DFT results

FeCl₂ in P4₂/mnm by LDA (remark: not the ground state) → magnetic moment 3.98 μB per formula unit
Tl₃BaInI₆ in I4mm by r2SCAN → total magnetic moment 0.00 μB/formula unit
β-Nb₂N in P-31m by r2SCAN+rVV10 → magnetic moment 0.00 μB per formula unit
Ca(OH)2·H2O in P21/m by r2SCAN+rVV10 → total spin moment per formula unit 0.00 μB